| compound | space group | system | method | result |
|---|---|---|---|---|
| Ca₂Ga₄Se₅S₃ | No. 1 | - | DFT (PBEsol) | formation energy -1.05 eV per atom |
| La₃ScIn₄ | No. 123 | - | DFT (r2SCAN) | field gradient Vzz (Sc) 0.84 ×10²¹ V/m²; field gradient's asymmetry (Sc) 0.00; quadrupole coupling size (Sc) 4.45 MHz; highest NQR line (Sc) 0.953 MHz |
| Zn5GaAl6 | C2/m | - | DFT (r2SCAN) | colour CIELAB (L*) 93; colour CIELAB (a*) -1; colour CIELAB (b*) -3; colour CIELAB (C*) 4 |
| La₂RhSi | No. 11 | - | DFT (r2SCAN) | shear modulus 19.7 GPa; Young's modulus 53.9 GPa; Poisson ratio 0.37; density 6.74 g/cm³; hydrostatic bulk modulus 67.5 GPa; universal anisotropy index 0.79 |
| LaFeN₃ | No. 11 | - | DFT (r2SCAN) | nearest neighbours (N–N) 1.26 Å; nearest neighbours (Fe–N) 1.78 Å; nearest neighbours (La–N) 2.50 Å |
| BOS | P1 | - | r²SCAN+rVV10 | energy above hull 86 meV/atom; cohesive energy 5.57 eV/atom; density 2.22 g/cm³ |
| CuMg4O5 | C2/m | (60-1) surface, ending in CuMg4O5 over CuMg4O5, from the bulk band edges | hybrid DFT (HSE06) | surface ionization energy 5.37 eV |
| Pd3Cu5Au3 | Cm | - | DFT (r2SCAN) | elastic constant (C11) 222 GPa; elastic constant (C12) 155 GPa; elastic constant (C13) 119 GPa; elastic constant (C22) 193 GPa; elastic constant (C23) 148 GPa; elastic constant (C33) 232 GPa |
| K2HI2O6Cl | Pca21 | - | DFT (r2SCAN) | elastic constant (C44) 14.5 GPa; elastic constant (C55) 14.4 GPa; elastic constant (C66) 18.9 GPa |
| TaAgAl₂ | No. 123 | - | DFT (r2SCAN) | colour CIELAB (L*) 76; colour CIELAB (a*) 1; colour CIELAB (b*) 0.00; colour CIELAB (C*) 1 |
| PbLaO₂Br | No. 107 | - | TASK | hole mass (harmonic mean over directions) 2.527 m_e |
| Sn₃InO | No. 221 | -2% biaxial strain in the (001) plane | DFT (LDA) | volume 21.4 Å³ per atom |